First-principles data

crystal	symmetry	system	theory	remark	result	lab value
HfScZn2	Fm-3m	-	WC	-	lowest optical phonon frequency at Γ (imaginary shown as negative) 131.1 cm^-1	-
K2CrCl5·H2O	No. 62	-	r2SCAN+U	-	one-dimensional rms displacement of K atoms at 0 K 0.073 Å; one-dimensional rms displacement of Cr atoms at 0 K 0.047 Å; one-dimensional rms displacement of O atoms at 0 K 0.073 Å; one-dimensional rms displacement of H atoms at 0 K 0.149 Å; one-dimensional rms displacement of Cl atoms at 0 K 0.066 Å	-
MgAuIn	No. 189	-	r2SCAN meta-GGA	-	Fermi-level DOS including spin-orbit effects 0.29 per eV per atom	-
C4H7O2N	No. 4	-	r2SCAN + SOC	-	r2SCAN band gap with spin-orbit coupling 5.26 eV	-
ScSeCl	No. 59	-	r2SCAN+D3(BJ)	-	average volume per atom 24.6 A^3/atom	-
B-tantalum(V) oxide	No. 15	copper interstitial (Cu_i)	r2SCAN with HSE06 band edges	further charges may be stable	trap level Et − Ev (3+/2+) 1.34 eV; trap depth Ec − Et (3+/2+) 3.35 eV; trap level Et − Ev (2+/+) 2.39 eV; trap depth Ec − Et (2+/+) 2.30 eV; trap level Et − Ev (+/0) 4.66 eV; trap depth Ec − Et (+/0) 0.03 eV	-
La3Ni4Sn4	No. 71	-	r2SCAN meta-GGA	-	average partial charge on lanthanum by Bader partitioning 1.53 e; average partial charge on nickel by Bader partitioning -0.60 e; average partial charge on tin by Bader partitioning -0.54 e	-
Ba2ZnGe2O7	P-421m	(100) surface, ending in O over Ba, from the bulk band edges	HSE06 hybrid DFT	-	conduction band minimum below the vacuum level 2.56 eV	-
Ba3Ir2O9	R-3c	-	r2SCAN meta-GGA	-	shear modulus G 32.0 GPa; Young's modulus E 84.7 GPa; Poisson's coefficient ν 0.32; D_calc 7.65 g/cc; bulk modulus under hydrostatic loading 77.3 GPa; universal anisotropy index A^U 1.2	-
MoN(10-10)/TbMg(110)	-	-	r2SCAN+rVV10	-	work of separation (WoS) 3.47 J/m^2; minimum interfacial distance 2.16 Å; work function difference (MoN minus TbMg) 1.15 eV	-
K3Ba2AmO6	No. 12	-	r2SCAN meta-GGA	-	formation energy relative to the convex hull 0.0 meV atom⁻¹; energy of cohesion 4.53 eV per atom; D_calc 5.29 g/cc; ΔEf with SOC -2.420 eV per atom	-
alpha-sodium ferrite	-	at 600 K	r2SCAN+U	-	frequency below which phonons contribute 50% of κL in 100 nm grains 140 cm^-1; frequency below which phonons contribute 90% of κL in 100 nm grains 288 cm^-1	-
Sc2HfO5	C2/c	-	DFT (PBEsol)	-	average volume per atom 12.2 A^3/atom	-
C10H8Br2CdCl2N2	P21/c	-	r2SCAN+rVV10 shifted to the HSE06 gap	-	photon energy hν at the 1 per micron onset of direct absorption 4.81 eV; calculated onset energy in excess of the band gap Eg 0.14 eV; photon energy hν at the 10 per micron onset of direct absorption 4.89 eV; direct absorption coefficient at 589 nm 0.00 per μm; limiting efficiency of a 0.5-micrometre-thick solar cell based on the direct absorption spectrum 0.0 %	-
(102) AgZn2InS4 surface	No. 121	-	r2SCAN meta-GGA	-	surface ionization potential (IP) 5.92 eV	-
dinickel boride	No. 64	-	r2SCAN meta-GGA	-	ΔHf -0.23 eV per atom	Ni2B (tetragonal, I4/mcm): formation enthalpy -63.8 kJ/mol (298 K)